Calculated properties

The (101̄) facet of Al₉Si₂O₁₆(BO₃) in Cm was studied in DFT-r2SCAN (remark: may be polar), where its surface energy equals 1.60 J/m2.

Within DFT-r2SCAN, the (101̄) facet of double perovskite Sr₂CaMoO₆ (O-terminated, with O and O beneath) is found to have a surface energy of 1.08 J/m2.

The (110) facet of BeZnPo₂ in I4̄2d was studied in r²SCAN+rVV10, where its surface energy equals 0.40 J/m2.

The (112̄0) facet of Zn₃Ga₂O₆ in R3m was studied in DFT-r2SCAN, where its surface energy equals 1.04 J/m2.

Within DFT-r2SCAN, the (112̄0) facet of Y₂OsGa₃ in P6₃/mmc is found to have a surface energy of 1.39 J/m2.

The (001) facet of SrCoAl₄ in Pmma (nonmagnetic calculation) was studied in DFT-PBEsol, where its surface energy equals 0.96 J/m2.

Within r²SCAN+rVV10, the (0001) facet of HoBiTe₃ in R3m is found to have a surface energy of 0.18 J/m2.

Within r²SCAN+rVV10, the (112̄0) facet of ordered RbBr₀.₅Cl₂.₅ in R3̄m is found to have a surface energy of 0.19 J/m2.

The (010) facet of Zr₃AlC in Cmcm was studied in DFT-r2SCAN, where its surface energy equals 1.84 J/m2.

Within r²SCAN+SOC, the (110) facet of SrLaAgIn in F4̄3m (film thickness 11.0 Å) (remark: doubtful: it includes the strain energy of another functional's geometry) is found to have a surface energy of 0.66 J/m2.

The (110) facet of Ba₂CuHgO₄ in P4/mmm was studied in DFT-r2SCAN, where its surface energy equals 0.68 J/m2.

Within DFT-PBEsol, the (221) facet of Nb₆AlSn in Pm3̄ is found to have a surface energy of 2.19 J/m2.

The (111) facet of half-Heusler TiCoSb (nonmagnetic calculation) was studied in DFT-r2SCAN (remark: may be polar), where its surface energy equals 1.97 J/m2.

Within r²SCAN+rVV10, the (100) facet of cotunnite-type ThS₂ is found to have a surface energy of 0.86 J/m2.

The (0001) facet of Zr₈O₂N₇ in R3̄m was studied in DFT-r2SCAN, where its surface energy equals 0.10 J/m2.

The (100) facet of yavapaiite-type BaGe(PO₄)₂ (O-terminated, with O and P beneath) was studied in DFT-r2SCAN, where its surface energy equals 0.91 J/m2.

The (121) facet of kesterite Ag₂ZnGeS₄ was studied in DFT-r2SCAN, where its surface energy equals 0.49 J/m2.

Within DFT-PBEsol, the (101) facet of PrNiSi₂ in Cmcm (nonmagnetic calculation) is found to have a surface energy of 1.67 J/m2.

The (101) facet of MgMn₂Se₃ in Immm (MnSe-terminated, with MgSe beneath) was studied in DFT-r2SCAN, where its surface energy equals 0.58 J/m2.

Within DFT-r2SCAN, the (011̄2) facet of Bi₂UO₆ in P3̄m1 is found to have a surface energy of 0.59 J/m2.

The (101) facet of SnIBr in Pnma was studied in r²SCAN+rVV10, where its surface energy equals 0.17 J/m2.

The (103) facet of RaAu₂S₂ in I4₁/amd was studied in DFT-r2SCAN, where its surface energy equals 0.39 J/m2.

The (100) facet of La₃TiO in Pm3̄m was studied in DFT-PBEsol, where its surface energy equals 0.93 J/m2.

The (100) facet of Zr₂Co₂Al in Immm (film thickness 6.0 Å) was studied in DFT-HSE06 (remark: doubtful: it includes the strain energy of another functional's geometry), where its surface energy equals 2.07 J/m2.